Simulation summary

ZnSnInGaOx glass (Zn:Sn:In:Ga = 33:26:21:20) / r2SCAN+rVV10 (remark: a learned potential made the glass) / amorphous limit of thermal conductivity (Cahill–Pohl) at 300 K: 0.93 W/mK / κ_min (Cahill-Pohl, high-T limit): 1.0 W/mK / longitudinal sound speed cL: 5.07 km s⁻¹ / transverse sound velocity: 2.55 km s⁻¹